Simulation summary

| compound | space group | method | remark | result |
|---|---|---|---|---|
| CaSrSi | Pnma | DFT-HSE06 | - | total spin moment 0.00 μB/formula unit |
| YAlCl6 | P312 | r²SCAN+rVV10 | - | magnetic moment 0.00 μB/formula unit |
| Ni3Sr | R-3m | DFT-r2SCAN | - | magnetic moment 1.00 μB/formula unit |
| Fe3Mn5Nb8 | Pm-3m | mBEEF | another spin order may be lower | total spin moment 3.66 μB/formula unit |
| Pd3Fe8Co | P2/m | HSEsol | another spin order may be lower | magnetic moment 28.32 μB per formula unit |
| Heusler SnMnNi2 | - | PW91 | - | total magnetic moment 3.95 μB/formula unit |
| SrS2 | Pa-3 | r²SCAN+rVV10 | - | total spin moment per formula unit 0.00 μB |
| Ce3Ta2N6 | I4/mmm | DFT-r2SCAN | the magnetic order is undecided | total spin moment 3.11 μB/formula unit |
| VOCl | Pmmn | vdW-DF3-opt2 | in its own antiferromagnetic order | magnetic moment per formula unit 0.00 μB |
| C14 V2Ta | - | DFT-r2SCAN | - | magnetic moment 0.00 μB/formula unit |
| CoCsO2 | P212121 | PBE+U | - | net magnetic moment 0.00 μB/formula unit |
| Tl3HgZrLu3 | R-3m | DFT-r2SCAN | - | total spin moment 0.00 μB per formula unit |
| Au2Th2Ba | I4/mmm | DFT-r2SCAN | - | magnetic moment per formula unit 0.00 μB |
| TiVN2 | P63/mmc | DFT-r2SCAN | - | net moment 0.00 μB/formula unit |
| CrAlMgS4 | Imma | r²SCAN+rVV10 | - | magnetic moment 0.00 μB/formula unit |
| CuCo2Te | P4mm | DFT-r2SCAN | the magnetic order is undecided | total magnetization per formula unit 0.00 μB |
| MnNa2O3 | C2/m | r²SCAN+U | - | magnetic moment 0.00 μB per formula unit |
| Au2TeBr6 | R-3 | r²SCAN+rVV10 | - | net moment 0.00 μB/formula unit |
| In2AsN | P3 | r²SCAN+rVV10 | - | total spin moment 0.00 μB/formula unit |
| PbNb2Ta | P4/nmm | DFT-r2SCAN | - | total spin moment 0.00 μB/formula unit |
| Fr4NpO5 | I4 | r²SCAN+rVV10 | - | magnetic moment 0.00 μB/formula unit |
| In3Y7N2 | Cmmm | DFT-r2SCAN | - | total spin moment 0.00 μB/formula unit |
| Mg4CdSe5 | P3m1 | r²SCAN+rVV10 | - | total magnetic moment per formula unit 0.00 μB |
| Zr2TeBr6 | C2/m | r²SCAN+rVV10 | - | magnetic moment per formula unit 0.00 μB |